{"compound": "NiMg", "space_group": "Fd-3m, cubic", "method": "a learned potential, at 300 K with vibrations, on a structure that the potential relaxed and DFT didn't", "finite-temperature volume V at 300 K (MLIP, vibrations included) [A^3/atom]": 15.21}